crystal & symmetry & system & theory & remark & result \\
\hline
Mo$_{3}$CsS$_{3}$ & P6$_{3}$/m & - & r²SCAN & - & density ρ 5.05 g cm⁻³; signed distance to the hull of all other phases (positive above) -64 meV per atom; energy of cohesion 4.75 eV per atom \\
amorphous Zr46Zn30Hf14Ta10 oxide & - & - & r2SCAN+rVV10 & a learned potential made the glass & density ρ 6.50 g cm⁻³ \\
Zn$_{5}$Y$_{6}$ & Immm & - & r²SCAN & - & density ρ 5.37 g cm⁻³ \\
CuBa$_{5}$C$_{2}$O$_{2}$ & Cm & - & r²SCAN & - & density ρ 4.90 g cm⁻³; signed distance to the hull of all other phases (positive above) 55 meV per atom; energy of cohesion 4.60 eV per atom; total DOS at the Fermi energy 0.17 per eV per atom \\
a-Sb$_{37}$Te$_{36}$Ge$_{27}$ & - & - & r2SCAN+rVV10 & a learned potential made the glass & density ρ 5.800 g cm⁻³; modulus of elasticity 29.639 GPa; average coordination number 3.030; average bond length 2.765 Å; E$_{form}$ 0.077 eV per atom \\
LiBa$_{4}$MnWTeO$_{12}$ & R3m & - & r2SCAN+U & - & density ρ 6.62 g cm⁻³; signed distance to the hull of all other phases (positive above) 24 meV per atom \\
GaAgK$_{2}$H$_{6}$ & Fm$\bar{3}$m & - & r2SCAN+rVV10 & - & density ρ 3.69 g cm⁻³; signed distance to the hull of all other phases (positive above) 105 meV per atom; energy of cohesion 2.32 eV per atom; total DOS at the Fermi energy 0.08 per eV per atom \\
Mo13P3N12 & P-62m & no spin & r2SCAN+rVV10 & - & density ρ 8.04 g cm⁻³; energy of cohesion 5.76 eV per atom; total DOS at the Fermi energy 0.266 per eV per atom \\
Fe$_{0.75}$Ga$_{0.25}$N & F$\bar{4}$3m & disordered solid solution & r²SCAN & - & density ρ 5.43 g cm⁻³ \\
TlCu3O2 & I4/mmm & - & r2SCAN+U & - & density ρ 7.29 g cm⁻³; signed distance to the hull of all other phases (positive above) 24 meV per atom \\
Sc$_{6}$CoSe$_{5}$ & C2/m & - & r²SCAN & - & density ρ 4.88 g cm⁻³ \\
ZrTeSe$_{2}$ & P2$_{1}$/c & - & r2SCAN+rVV10 & - & density ρ 5.89 g cm⁻³; signed distance to the hull of all other phases (positive above) 48 meV per atom; energy of cohesion 4.60 eV per atom \\
La$_{3}$Si & Pnma & - & GGA-PBEsol & - & density ρ 6.24 g cm⁻³; signed distance to the hull of all other phases (positive above) 24 meV per atom; total DOS at the Fermi energy 1.12 per eV per atom \\
Ca$_{68}$Ti$_{20}$Mg$_{12}$ metallic glass & - & - & r²SCAN & a learned potential made the glass; the alloy has partly unmixed & density ρ 1.84 g cm⁻³ \\
W$_{59}$Mo$_{31}$B$_{10}$ metallic glass & - & - & r²SCAN & a learned potential made the glass & density ρ 15.101 g cm⁻³; average coordination number 12.5; average bond length 2.818 Å; E$_{form}$ 0.299 eV per atom \\
ordered In$_{0.5}$Ga$_{0.5}$As & P$\bar{4}$m2 & - & r2SCAN+rVV10 & - & density ρ 5.50 g cm⁻³; signed distance to the hull of all other phases (positive above) 22 meV per atom; energy of cohesion 3.32 eV per atom \\